Simulation summary

Task: estimate the r²SCAN+rVV10 result for C$_{12}$H$_{16}$Br$_2$CuN$_4$O$_2$ [P$\bar{1}$].
Answer: 44 component of the elastic stiffness tensor in Voigt notation 7.3 GPa, 55 component of the elastic stiffness tensor in Voigt notation 5.5 GPa, 66 component of the elastic stiffness tensor in Voigt notation 5.6 GPa, 14 component of the elastic stiffness tensor in Voigt notation 2.3 GPa, 15 component of the elastic stiffness tensor in Voigt notation -0.7 GPa and 16 component of the elastic stiffness tensor in Voigt notation -0.1 GPa

Q: What does r²SCAN+rVV10 give for AlSeCl$_7$ [P1]?
A: The 44 component of the elastic stiffness tensor in Voigt notation is 7.4 GPa, the 55 component of the elastic stiffness tensor in Voigt notation is 7.3 GPa, the 66 component of the elastic stiffness tensor in Voigt notation is 9.3 GPa, the 14 component of the elastic stiffness tensor in Voigt notation is 0.1 GPa, the 15 component of the elastic stiffness tensor in Voigt notation is -1.0 GPa and the 16 component of the elastic stiffness tensor in Voigt notation is 1.5 GPa.

Q: What does r²SCAN give for K$_3$NpO$_4$(OH)$_2$ [Pccn]?
A: The 44 component of the elastic stiffness tensor in Voigt notation is 13.3 GPa, the 55 component of the elastic stiffness tensor in Voigt notation is 13.7 GPa and the 66 component of the elastic stiffness tensor in Voigt notation is 21.7 GPa.

Task: estimate the r²SCAN result for Ti2CrGa [P4/mmm].
Answer: 11 component of the elastic stiffness tensor in Voigt notation 229 GPa, 12 component of the elastic stiffness tensor in Voigt notation 90.2 GPa, 13 component of the elastic stiffness tensor in Voigt notation 101 GPa, 33 component of the elastic stiffness tensor in Voigt notation 213 GPa, 44 component of the elastic stiffness tensor in Voigt notation 87.8 GPa and 66 component of the elastic stiffness tensor in Voigt notation 96.1 GPa

Task: estimate the r²SCAN result for ordered Mg$_{0.75}$Hg$_{0.25}$S [P$\bar{4}$3m].
Answer: 11 component of the elastic stiffness tensor in Voigt notation 73.7 GPa, 12 component of the elastic stiffness tensor in Voigt notation 52.4 GPa and 44 component of the elastic stiffness tensor in Voigt notation 28.7 GPa

Task: estimate the r²SCAN result for ZnIn2O4 [Pnma].
Answer: 11 component of the elastic stiffness tensor in Voigt notation 265 GPa, 12 component of the elastic stiffness tensor in Voigt notation 92.3 GPa, 13 component of the elastic stiffness tensor in Voigt notation 95.0 GPa, 22 component of the elastic stiffness tensor in Voigt notation 232 GPa, 23 component of the elastic stiffness tensor in Voigt notation 49.4 GPa and 33 component of the elastic stiffness tensor in Voigt notation 145 GPa

Task: estimate the r²SCAN+rVV10 and r²SCAN result for BaAg2SnSe4 [I222].
Answer: 44 component of the elastic stiffness tensor in Voigt notation 13.4 GPa, 55 component of the elastic stiffness tensor in Voigt notation 15.1 GPa and 66 component of the elastic stiffness tensor in Voigt notation 19.5 GPa

Q: What does r²SCAN give for CaSc$_2$O$_4$ [Pnma]?
A: The 11 component of the elastic stiffness tensor in Voigt notation is 246 GPa, the 12 component of the elastic stiffness tensor in Voigt notation is 79.8 GPa, the 13 component of the elastic stiffness tensor in Voigt notation is 91.8 GPa, the 22 component of the elastic stiffness tensor in Voigt notation is 354 GPa, the 23 component of the elastic stiffness tensor in Voigt notation is 96.3 GPa and the 33 component of the elastic stiffness tensor in Voigt notation is 304 GPa.

Task: estimate the r²SCAN result for CaSnGeO$_5$ [C2/c] (remark: elastically unstable).
Answer: 46 component of the elastic stiffness tensor in Voigt notation 44.9 GPa

Task: estimate the r²SCAN result for ordered SrZn$_2$Ga$_{0.5}$Al$_{1.5}$ [P$\bar{4}$m2].
Answer: 11 component of the elastic stiffness tensor in Voigt notation 113 GPa, 12 component of the elastic stiffness tensor in Voigt notation 13.7 GPa, 13 component of the elastic stiffness tensor in Voigt notation 44.2 GPa, 33 component of the elastic stiffness tensor in Voigt notation 96.1 GPa, 44 component of the elastic stiffness tensor in Voigt notation 36.9 GPa and 66 component of the elastic stiffness tensor in Voigt notation 33.4 GPa

Task: estimate the r²SCAN result for Mg$_4$Cu$_2$Zn$_3$ [C2/m].
Answer: 44 component of the elastic stiffness tensor in Voigt notation 49.4 GPa, 55 component of the elastic stiffness tensor in Voigt notation 26.3 GPa, 66 component of the elastic stiffness tensor in Voigt notation 41.9 GPa, 15 component of the elastic stiffness tensor in Voigt notation -2.4 GPa, 25 component of the elastic stiffness tensor in Voigt notation -14.7 GPa and 35 component of the elastic stiffness tensor in Voigt notation -1.3 GPa

Q: What does r²SCAN give for KVTeO$_5$ [P2$_1$/c]?
A: The 11 component of the elastic stiffness tensor in Voigt notation is 65.6 GPa, the 12 component of the elastic stiffness tensor in Voigt notation is 23.6 GPa, the 13 component of the elastic stiffness tensor in Voigt notation is 35.1 GPa, the 22 component of the elastic stiffness tensor in Voigt notation is 44.6 GPa, the 23 component of the elastic stiffness tensor in Voigt notation is 10.7 GPa and the 33 component of the elastic stiffness tensor in Voigt notation is 89.2 GPa.

Task: estimate the r²SCAN+rVV10 result for Sr$_2$InBiN [P4/mmm].
Answer: 11 component of the elastic stiffness tensor in Voigt notation 99.5 GPa, 12 component of the elastic stiffness tensor in Voigt notation 19.9 GPa, 13 component of the elastic stiffness tensor in Voigt notation 33.7 GPa, 33 component of the elastic stiffness tensor in Voigt notation 112 GPa, 44 component of the elastic stiffness tensor in Voigt notation 41.7 GPa and 66 component of the elastic stiffness tensor in Voigt notation 31.6 GPa

Task: estimate the r²SCAN+rVV10 result for Re$_3$Se$_4$Cl [P$\bar{1}$].
Answer: 44 component of the elastic stiffness tensor in Voigt notation 18.4 GPa, 55 component of the elastic stiffness tensor in Voigt notation 11.5 GPa, 66 component of the elastic stiffness tensor in Voigt notation 22.1 GPa, 14 component of the elastic stiffness tensor in Voigt notation -1.3 GPa, 15 component of the elastic stiffness tensor in Voigt notation 1.5 GPa and 16 component of the elastic stiffness tensor in Voigt notation 3.5 GPa

Task: estimate the r²SCAN result for RhPtGe$_2$ [P2$_1$/m].
Answer: 46 component of the elastic stiffness tensor in Voigt notation -3.9 GPa

Task: estimate the r²SCAN result for Sc$_3$GaAl [Cmcm].
Answer: 44 component of the elastic stiffness tensor in Voigt notation 83.8 GPa, 55 component of the elastic stiffness tensor in Voigt notation 22.5 GPa and 66 component of the elastic stiffness tensor in Voigt notation 83.2 GPa